First-principles data

Task: estimate the RPBE result for Al2Ce [Fd-3m, cubic].
Answer: lattice constant a 8.026 Å
In the lab, Al2Ce (Fd-3m) shows a = 8.11 Å (MgCu2 (C15) type, X-ray diffraction).

Task: estimate the r2SCAN+rVV10 result for NpIn2Br4Cl2 [C2/m, monoclinic].
Answer: calculated least direct gap 1.41 eV

Q: What does DFT-r2SCAN give for WV4 [R-3m, rhombohedral]?
A: The unscreened plasma energy of free electrons is 5.47 eV, the least unscreened plasma energy over polarisations is 4.98 eV, the lowest plasmon is 10.77 eV, the sunlight absorbed by an opaque piece is 36 %, the daylight through a 10 nm film is 19 % and the width of hyperbolic range is 0.00 eV.

Q: What does r2SCAN+rVV10 give for ReOF4 [C2/c, monoclinic]?
A: The electron mass (along b) is 3.0 m_e.

Q: What does DFT-r2SCAN give for Sn3Ti4Sc2C3 [C2/c, monoclinic]?
A: The electrons per atom (filled shells, Sc 3d) is 1.9, the electrons per atom (filled shells, Ti 3d) is 2.8, the band centre from the Fermi level (filled shells, Ti 3d) is -2.37 eV, the electrons per atom (filled shells, Sn 5s) is 1.5, the band centre from the Fermi level (filled shells, Sn 5s) is -7.54 eV and the electrons per atom (filled shells, Sn 5p) is 2.9.

Q: What does r2SCAN+rVV10 give for Ca2In5Bi5 [C2/m]?
A: The formation energy is -0.25 eV/atom.

Task: estimate the rVV10 result for Pt3Nb2S8 [P-3m1] (remark: doubtful).
Answer: hole mass (harmonic mean over directions) 1.881 m_e

Q: What does r2SCAN with HSE06 band edges give for a Ru vacancy in RuFeTiSi [F-43m, cubic] (under the most favorable growth conditions for the defect) (remark: further charges may be stable)?
A: The formation energy with Fermi level in mid gap is -0.09 eV.

Task: estimate the r2SCAN, against HSE06's band edges result for interstitial Cl in Bi2Mo3O12 [P21/c].
Answer: defect's donor level, below the conduction-band bottom 2.13 eV, defect's acceptor level, above the valence-band top 1.55 eV and defect's deepest level, from the nearer band edge 1.55 eV

Task: estimate the DFT-r2SCAN result for Mg2Te3O8 [C2/c, monoclinic] (temp. 300 K).
Answer: frequency below which heat is carried in 100 nm grains (50%) 55 cm-1 and frequency below which heat is carried in 100 nm grains (90%) 264 cm-1

Task: estimate the r2SCAN+rVV10 result for orthorhombic NiGe(001)/TaN(10-11) [P-62m].
Answer: work of separation 2.40 J/m², shortest distance across 1.90 Å and contact potential 0.38 eV

Task: estimate the DFT-r2SCAN result for Sn3Ni2La3 [Cmcm, orthorhombic].
Answer: unscreened plasma energy of free electrons 2.28 eV, least unscreened plasma energy over polarisations 1.91 eV, lowest plasmon 12.83 eV, sunlight absorbed by an opaque piece 50 %, daylight through a 10 nm film 26 % and width of hyperbolic range 0.00 eV